Computed values

formula & symmetry & theory & remark & result \\
\hline
Sr2Pa2O7 & P21 & r2SCAN & - & volume of the unit cell 745.4 Å³; number of atoms in the cell 44; volume per atom 16.94 Å³ \\
CS2 & Pa-3 & LDA & - & unit-cell volume 272.6 Å³; number of atoms in the cell 12; volume per atom 22.71 Å³ \\
Be$_{12}$Nb & No. 63 & r2SCAN & - & unit cell volume 449.8 Å³; number of atoms in the cell 52 \\
GeS$_4$ & No. 120 & r2SCAN+rVV10 & - & unit cell volume (20 atoms) 506.8 Å³; volume per atom 25.34 Å³ \\
GaB$_3$P$_4$ & No. 215 & r2SCAN+D3(BJ) & - & unit cell volume (Z = 1) 109.0 Å³ \\
GaTi$_2$C & No. 160 & TM & - & volume of the conventional unit cell (hexagonal axes, 12 atoms) 161.9 Å³ \\
Zn$_2$IrCa & No. 63 & r2SCAN & - & cell volume (Z = 4) 302.4 Å³ \\
Ti$_2$PbMgO$_6$ & No. 107 & LDA+U & doubtful: it relaxed to a cell whose proportions differ from the given one's by over 8% & unit cell volume 239.2 Å³; number of atoms in the cell 20 \\